formula; symmetry; method; remark; B_0 [GPa]; measured
As1 Ge2 Pd6; #189; GGA-PBEsol; -; 170; -
O5 Sb1 V1; #129; rVV10; doubtful: it relaxed to a cell whose proportions differ from the given one's by over 8%; 72; -
ilmenite cadmium metatitanate; #148; GGA-PBEsol; -; 167; CdTiO3 (perovskite, Pnma): bulk modulus 212 GPa (isotropic aggregate)
Pa2Fe3Co; Cmcm; r²SCAN; -; 132; -
Sb2 Ti5 Zn1; #140; r²SCAN; -; 126; -
MgHgSe2; Cm; r²SCAN; -; 50; -
Co1 Na1 O6 Sm1 W1; #4; r2SCAN+U; -; 143; -
As2 Mg2 Sr1; #164; r²SCAN; -; 52; -
InNbO3; Fd-3m; r²SCAN; -; 129; -
SrCo2Si; R-3m; r²SCAN; -; 85; -
Ag9Ge2O8(NO3); P1; r²SCAN; -; 72; -
C1 N2 O2 Tm2; #164; r²SCAN; -; 143; -
GaSb3(PO4)6; R3; r²SCAN; -; 72; -
CoAl3; Cmcm; r²SCAN; -; 136; -
C5H3CdN5O2; P21/c; r2SCAN+rVV10; -; 17; -
Al3 Co1 Sn2 Y3; #189; r²SCAN; -; 79; -
cubic Laves phase CaNi2; -; r²SCAN; -; 101; -
C12H12AlCl2N; P21; r2SCAN+rVV10; -; 11; -
Rh4 Ru1 V3; #38; r²SCAN; -; 256; -
Fe2CoNi3Pt3; C2; r²SCAN; -; 216; -
Au1 Ca2; #62; r²SCAN; -; 39; -
Bi1 Mn2 Sb1; #166; r²SCAN; -; 61; -
Au2 In3 Sn1; #160; r²SCAN; -; 69; -
Mg2 Ni3 Sn1; #194; r²SCAN; -; 118; -